Within SCAN, Ti4C2SbP (P-6m2, No. 187) is found to have a unit cell volume of 109.2 Å³ and a number of atoms in the cell of 8.
Within PET-OMat-S (machine-learned potential), TiPt2Ni (I-4m2, No. 119) is found to have a unit-cell volume (Z = 2) of 114.3 Å³.
Within PBE, CaBeSbH (P3m1, No. 156) is found to have a unit cell volume (4 atoms) of 69.56 Å³ and a volume per atom of 17.39 Å³.
Sn3AsTe2 (C2/m, No. 12) was studied in PET-MAD-S 1.6 (machine-learned potential), where its unit-cell volume equals 352.6 Å³ and its number of formula units Z equals 2.
Cu2ScGaO4 (P-3m1, No. 164) was studied in PBEsol, where its cell volume V (8 atoms) equals 94.33 Å³ and its volume per atom equals 11.79 Å³.
Within PBEsol, B4NAsSb2 (Amm2) is found to have a volume of the unit cell (16 atoms) of 218.6 Å³.
Nb2C (P-3m1, No. 164) was studied in r2SCAN, where its unit-cell volume (Z = 1) equals 42.36 Å³.
normal spinel Mg2TiO4 was studied in r2SCAN, where its conventional cell volume (Z = 8) equals 588.0 Å³ and its volume per atom equals 10.50 Å³.
Within HSE06, CsRb2Ir3O6 (Cm, No. 8) is found to have a unit cell volume of 343.1 Å³, a number of atoms in the cell of 24 and a volume per atom of 14.30 Å³.
Rb2CdFCl3 (Immm, No. 71) was studied in r2SCAN, where its volume of the conventional unit cell equals 386.5 Å³ and its number of atoms in the cell equals 14.
FeB-type TiSi was studied in PBE, where its unit cell volume equals 119.4 Å³, its number of formula units Z equals 4 and its volume per atom equals 14.92 Å³.
Ga3PTe3 (C2221, No. 20) was studied in r2SCAN, where its conventional cell volume (Z = 4) equals 781.2 Å³.
Within r2SCAN+rVV10, NaO3 (Imm2) is found to have a unit cell volume (Z = 2) of 101.4 Å³.
Within MACE-MPA-0 (machine-learned potential), KCrOsO6 (P312) (remark: not the ground state) is found to have a unit-cell volume of 141.4 Å³ and a number of formula units Z of 1.
Within PET-OMat-S (machine-learned potential), Ti5WGe2Si2 (Cmmm, No. 65) is found to have a volume of the conventional unit cell of 311.5 Å³ and a number of atoms in the cell of 20.
CdGa2As2 (Cmmm, No. 65) was studied in r2SCAN+D3(BJ), where its unit cell volume (10 atoms) equals 202.7 Å³.